Task: estimate the r²SCAN+U result for KCoPO4·H2O [Pc, #7].
Answer: elastic modulus c11 102 GPa, elastic modulus c12 32.7 GPa, elastic modulus c13 30.1 GPa, elastic modulus c22 77.3 GPa, elastic modulus c23 25.4 GPa and elastic modulus c33 133 GPa

Task: estimate the r²SCAN+rVV10 result for C12H12CaN2O8 [P2_1/c, #14].
Answer: elastic modulus c11 27.5 GPa, elastic modulus c12 9.2 GPa, elastic modulus c13 17.0 GPa, elastic modulus c22 53.8 GPa, elastic modulus c23 20.4 GPa and elastic modulus c33 36.1 GPa

Task: estimate the r²SCAN result for AlRuNb6 [Pm-3, #200].
Answer: elastic modulus c11 359 GPa, elastic modulus c12 111 GPa and elastic modulus c44 65.8 GPa

Q: What does r²SCAN give for SnBaSi3O9 [P-6c2, #188]?
A: The elastic modulus c11 is 188 GPa, the elastic modulus c12 is 76.0 GPa, the elastic modulus c13 is 86.1 GPa, the elastic modulus c33 is 202 GPa and the elastic modulus c44 is 54.4 GPa.

Q: What does r²SCAN+U+rVV10 give for Mn5O9F [P1, #1]?
A: The elastic modulus c24 is -5.3 GPa, the elastic modulus c25 is 13.7 GPa, the elastic modulus c26 is 50.0 GPa, the elastic modulus c34 is -7.6 GPa, the elastic modulus c35 is 71.8 GPa and the elastic modulus c36 is 2.4 GPa.

Q: What does r²SCAN give for Zn3Zr3Hf2 [Immm, #71]?
A: The elastic modulus c44 is 12.9 GPa, the elastic modulus c55 is 55.7 GPa and the elastic modulus c66 is 48.6 GPa.

Q: What does r²SCAN give for Cu2Pt9Co [P4/mmm, #123]?
A: The elastic modulus c11 is 324 GPa, the elastic modulus c12 is 204 GPa, the elastic modulus c13 is 205 GPa, the elastic modulus c33 is 325 GPa, the elastic modulus c44 is 103 GPa and the elastic modulus c66 is 106 GPa.

Task: estimate the r²SCAN result for Ta14Zn3S24 [P1, #1].
Answer: elastic modulus c24 -2.4 GPa, elastic modulus c25 0.9 GPa, elastic modulus c26 3.7 GPa, elastic modulus c34 -0.3 GPa, elastic modulus c35 3.0 GPa and elastic modulus c36 -1.3 GPa

Task: estimate the r²SCAN result for Al3Ni5 [Cmmm, #65].
Answer: elastic modulus c44 106 GPa, elastic modulus c55 117 GPa and elastic modulus c66 144 GPa

Task: estimate the r²SCAN result for LiNbO3 [C2/c].
Answer: elastic modulus c44 7.6 GPa, elastic modulus c55 25.7 GPa, elastic modulus c66 47.5 GPa, elastic modulus c15 -18.4 GPa, elastic modulus c25 -0.2 GPa and elastic modulus c35 -12.8 GPa

Task: estimate the r²SCAN result for Pd4TiHf2P4 [Pm, #6].
Answer: elastic modulus c44 75.9 GPa, elastic modulus c55 63.5 GPa, elastic modulus c66 86.5 GPa, elastic modulus c15 4.7 GPa, elastic modulus c25 -6.0 GPa and elastic modulus c35 7.3 GPa

Q: What does r²SCAN give for Ni8Y3Ca [R3m, #160]?
A: The elastic modulus c11 is 187 GPa, the elastic modulus c12 is 92.3 GPa, the elastic modulus c13 is 86.6 GPa, the elastic modulus c33 is 195 GPa, the elastic modulus c44 is 40.8 GPa and the elastic modulus c14 is -9.4 GPa.